First-principles data

Re-Ag compound ReAg in Cmmm, #65; RPBE; unit cell volume (4 atoms) 66.19 Å³
Br4 Cl1 Pd1 in P-1, #2; r2SCAN+rVV10; volume of the conventional unit cell (Z = 2) 356.4 Å³
CrUOSe2 in C2/m; DFT-r2SCAN; unit cell volume (20 atoms) 368.0 Å³
cubic LaAlO3 in Pm-3m, #221; optB86b-vdW; volume of the unit cell (5 atoms) 54.46 Å³; volume per atom 10.89 Å³
Ge2 Si1 in P2/m, #10; DFT-r2SCAN; conventional cell volume (12 atoms) 261.6 Å³; volume per atom 21.80 Å³
Ta-W compound TaW3 in P2/m, #10; DFT-r2SCAN; unit cell volume 65.24 Å³; number of formula units Z 1; volume per atom 16.31 Å³
scandium nickel palladium antimonide Sc4Ni3PdSb4 in P-43m, #215; DFT-PBEsol; unit cell volume 227.6 Å³; number of atoms in the cell 12; volume per atom 18.97 Å³
Zr-Mo-Ga compound Zr4MoGa in P4/mcc, #124; MACE-MPA-0 (machine-learned potential); unit cell volume (12 atoms) 249.6 Å³
thiospinel CuTi2S4; DFT-r2SCAN; unit cell volume 994.6 Å³; number of formula units Z 8
orthorhombic MgGeN2; PET-OMAD-S (machine-learned potential); volume of the unit cell (16 atoms) 188.7 Å³
Li3MgW2Pd18 in I4mm; DFT-r2SCAN; unit cell volume 706.0 Å³; number of formula units Z 2
C8 Nb2 Sc2 Ti1 Zr3 in C2/m, #12; DFT-r2SCAN; cell volume V 384.9 Å³; number of atoms in the cell 32
Ni-Cu-In compound Ni2CuIn3 in P-3m1, #164; DFT-r2SCAN; unit cell volume (6 atoms) 93.17 Å³
Nb1 Re1 Se2 Te2 in P3m1, #156; optB88-vdW; cell volume V (Z = 1) 145.7 Å³
strontium magnesium rhodium nitride SrMgRh2N2 in P4/mmm, #123; WC; conventional cell volume (Z = 1) 95.52 Å³
zirconium niobium molybdenum nitride ZrNbMoN5 in Pnma, #62; DFT-r2SCAN; unit cell volume (Z = 4) 410.9 Å³
Ge1 Li5 P3 in C2/c, #15; DFT-r2SCAN; unit cell volume 595.8 Å³; number of formula units Z 4
Br1 I3 Na4 in Pm-3m, #221; TPSS; unit cell volume 264.7 Å³; number of atoms in the cell 8
Zr2VMnGe2 in P-4m2; DFT-r2SCAN; volume of the unit cell 103.0 Å³; number of atoms in the cell 6; volume per atom 17.17 Å³
Hf1 S4 Se2 Zr2 in Cm, #8; r2SCAN+D3(BJ); unit-cell volume (Z = 2) 423.7 Å³
As1 K1 Se3 Zn1 in P21/m, #11; r2SCAN+rVV10; unit cell volume (Z = 2) 317.9 Å³; volume per atom 26.49 Å³
N1 Ni1 Si1 Sr1 in P4/nmm, #129; DFT-r2SCAN; volume of the unit cell (Z = 2) 123.8 Å³
Pb4 Se1 Te3 in R-3m, #166; DFT-PBE; volume of the conventional unit cell (hexagonal axes) 813.5 Å³; number of formula units Z 3
strontium mercury cadmium fluoride SrHgCdF6 in P-31c, #163; DFT-r2SCAN; unit cell volume (Z = 2) 306.4 Å³
Pa-Ir compound PaIr2 in Fd-3m, #227; DFT-r2SCAN; conventional cell volume 428.2 Å³; number of formula units Z 8
Ag2 As1 Au1 S4 in P-42m, #111; WC; unit cell volume 179.3 Å³; number of atoms in the cell 8
CoSn4 in Ccce; DFT-HSE06; volume of the conventional unit cell 434.5 Å³; number of formula units Z 4
NbIr in Pmma; DFT-PBEsol; unit cell volume (Z = 6) 186.3 Å³
manganese iron silicide Mn2FeSi in F-43m, #216; DFT-PBEsol (remark: doubtful); volume of the conventional unit cell (16 atoms) 171.2 Å³
Co-Sn compound Co2Sn3 in P63/mmc, #194; PET-OMat-S (machine-learned potential); cell volume V (10 atoms) 188.6 Å³
Ta-Fe-Zn compound TaFe4Zn in F-43m, #216; DFT-PBEsol; volume of the conventional unit cell (Z = 4) 290.0 Å³; volume per atom 12.08 Å³
palladium silver copper oxide PdAgCuO4 in Imma, #74; DFT-PBEsol; volume of the conventional unit cell 329.1 Å³; number of formula units Z 4; volume per atom 11.76 Å³